{"compound": "Na2LiMoCl6", "space_group": "R3", "method": "r²SCAN+U", "hull distance [meV atom⁻¹]": 19, "density [g/cm^3]": 2.63}
{"compound": "Ba8PtIn2", "space_group": "C2/m", "method": "r2SCAN", "hull distance [meV atom⁻¹]": 62, "cohesive energy of the solid [eV/atom]": 2.84, "density [g/cm^3]": 4.45, "heat of formation with spin-orbit effects included [eV/atom]": -0.391}
{"compound": "Cs2NaPuBr5", "space_group": "Cmc21", "method": "r²SCAN+U", "hull distance [meV atom⁻¹]": 17, "density [g/cm^3]": 4.44}
{"compound": "SrLaON", "space_group": "Pmma", "method": "r2SCAN", "hull distance [meV atom⁻¹]": 91, "cohesive energy of the solid [eV/atom]": 5.50, "density [g/cm^3]": 5.12}
{"compound": "WCl3", "space_group": "P1", "method": "r²SCAN+U+rVV10", "hull distance [meV atom⁻¹]": 253, "density [g/cm^3]": 5.18}
{"compound": "K3Cu2O4", "space_group": "Cmcm", "method": "r2SCAN", "hull distance [meV atom⁻¹]": 0.0, "cohesive energy of the solid [eV/atom]": 3.63, "density [g/cm^3]": 3.46}
{"compound": "InBrCl2", "space_group": "P-1", "method": "r²SCAN+rVV10", "hull distance [meV atom⁻¹]": 2, "cohesive energy of the solid [eV/atom]": 3.00, "density [g/cm^3]": 3.94}
{"compound": "SrLaGaO4", "space_group": "I4mm", "method": "r2SCAN", "hull distance [meV atom⁻¹]": 0.0, "cohesive energy of the solid [eV/atom]": 5.84, "density [g/cm^3]": 6.42, "expt.": "SrLaGaO4 (K2NiF4 type, I4/mmm): density 6.388 g/cm³"}
{"compound": "BiMgMnO6", "space_group": "P-1", "method": "r2SCAN", "hull distance [meV atom⁻¹]": 193, "cohesive energy of the solid [eV/atom]": 4.24, "density [g/cm^3]": 6.31, "heat of formation with spin-orbit effects included [eV/atom]": -1.493}
{"compound": "NbRhCuGa", "space_group": "F-43m", "method": "r2SCAN", "hull distance [meV atom⁻¹]": 96, "cohesive energy of the solid [eV/atom]": 5.03, "density [g/cm^3]": 9.48}
{"compound": "BaAg2SiSe4", "space_group": "I222", "method": "r²SCAN+rVV10", "hull distance [meV atom⁻¹]": 0.0, "cohesive energy of the solid [eV/atom]": 3.94, "density [g/cm^3]": 5.61, "expt.": "BaAg2SiSe4 (tetragonal, I-42m): density 5.631 g/cm³ (calculated from X-ray cell)"}
{"compound": "Rb2SeOF4", "space_group": "Cmcm", "method": "r2SCAN", "hull distance [meV atom⁻¹]": 0.0, "cohesive energy of the solid [eV/atom]": 3.58, "density [g/cm^3]": 3.92}
{"compound": "monoclinic EuO(OH)", "method": "r2SCAN", "hull distance [meV atom⁻¹]": 0.0, "cohesive energy of the solid [eV/atom]": 4.95, "density [g/cm^3]": 6.49}
{"compound": "KP3O8", "space_group": "P-3", "method": "r2SCAN", "hull distance [meV atom⁻¹]": 11, "cohesive energy of the solid [eV/atom]": 5.06, "density [g/cm^3]": 2.90}
{"compound": "C12H16FeN2O8", "space_group": "P-1", "method": "r²SCAN+rVV10", "hull distance [meV atom⁻¹]": 149, "cohesive energy of the solid [eV/atom]": 4.84, "density [g/cm^3]": 1.87}
{"compound": "BaPr2CuO5", "space_group": "P4/mbm", "method": "r²SCAN+U", "remark": "4f levels left out", "hull distance [meV atom⁻¹]": 0.0, "density [g/cm^3]": 6.95, "total magnetic moment without the 4f contribution [μB per formula unit]": 1}
{"compound": "Na3Cr4F12", "space_group": "R-3", "method": "r²SCAN+U", "hull distance [meV atom⁻¹]": 49, "density [g/cm^3]": 3.38}
{"compound": "La3CoBi", "space_group": "Cmmm", "method": "r²SCAN+rVV10", "hull distance [meV atom⁻¹]": 64, "cohesive energy of the solid [eV/atom]": 4.57, "density [g/cm^3]": 7.82, "heat of formation with spin-orbit effects included [eV/atom]": -0.509}
{"compound": "K2Mg2BiSb", "space_group": "P4mm", "method": "r²SCAN+rVV10", "hull distance [meV atom⁻¹]": 1, "cohesive energy of the solid [eV/atom]": 2.48, "density [g/cm^3]": 3.94, "heat of formation with spin-orbit effects included [eV/atom]": -0.668}
{"compound": "Ca2B2O5", "space_group": "P21/c", "method": "r2SCAN", "hull distance [meV atom⁻¹]": 5, "cohesive energy of the solid [eV/atom]": 6.48, "density [g/cm^3]": 2.83, "expt.": "density 2.85 g/cm³"}
{"compound": "KNa2Sb", "space_group": "Fm-3m", "method": "r²SCAN+rVV10", "hull distance [meV atom⁻¹]": 0.0, "cohesive energy of the solid [eV/atom]": 2.08, "density [g/cm^3]": 3.05, "heat of formation with spin-orbit effects included [eV/atom]": -0.588}
{"compound": "KNa2ScBr6", "space_group": "R3", "method": "r²SCAN+rVV10", "hull distance [meV atom⁻¹]": 35, "cohesive energy of the solid [eV/atom]": 3.51, "density [g/cm^3]": 3.29}
{"compound": "Rb4TlNi3F12", "space_group": "Im-3m", "method": "r²SCAN+U", "hull distance [meV atom⁻¹]": 58, "density [g/cm^3]": 5.22, "heat of formation with spin-orbit effects included [eV/atom]": -2.532}
{"compound": "K2RaBr6", "space_group": "P-1", "method": "r²SCAN+rVV10", "hull distance [meV atom⁻¹]": 48, "cohesive energy of the solid [eV/atom]": 3.07, "density [g/cm^3]": 4.18, "heat of formation with spin-orbit effects included [eV/atom]": -1.687}
{"compound": "MgSiO3", "space_group": "Pna21", "method": "r2SCAN", "hull distance [meV atom⁻¹]": 7, "cohesive energy of the solid [eV/atom]": 6.04, "density [g/cm^3]": 3.17, "expt.": "MgSiO3 (enstatite, Pbca): density 3.194 g/cm³ (X-ray density)"}
{"compound": "RbCoF4", "space_group": "P-1", "method": "r²SCAN+U", "hull distance [meV atom⁻¹]": 42, "density [g/cm^3]": 3.81}
{"compound": "Rb3BO3", "space_group": "P21/c", "method": "r2SCAN", "hull distance [meV atom⁻¹]": 0.0, "cohesive energy of the solid [eV/atom]": 4.47, "density [g/cm^3]": 3.89}
{"compound": "RbLiPbS2", "space_group": "C2/m", "method": "r²SCAN+rVV10", "hull distance [meV atom⁻¹]": 21, "cohesive energy of the solid [eV/atom]": 3.45, "density [g/cm^3]": 4.29, "heat of formation with spin-orbit effects included [eV/atom]": -1.071}
{"compound": "RbKCuBr4", "space_group": "P21/m", "method": "r²SCAN+rVV10", "hull distance [meV atom⁻¹]": 28, "cohesive energy of the solid [eV/atom]": 2.99, "density [g/cm^3]": 3.80}
{"compound": "Cs2TbYS4", "space_group": "P-3m1", "method": "r²SCAN+rVV10", "remark": "4f levels left out", "hull distance [meV atom⁻¹]": 0.0, "density [g/cm^3]": 4.65}
{"compound": "Ba4Sb2O", "space_group": "I4mm", "method": "r²SCAN+rVV10", "hull distance [meV atom⁻¹]": 0.0, "cohesive energy of the solid [eV/atom]": 4.29, "density [g/cm^3]": 5.33, "heat of formation with spin-orbit effects included [eV/atom]": -1.815}
{"compound": "KNaNbOF5", "space_group": "Pna21", "method": "r2SCAN", "hull distance [meV atom⁻¹]": 4, "cohesive energy of the solid [eV/atom]": 4.97, "density [g/cm^3]": 3.11}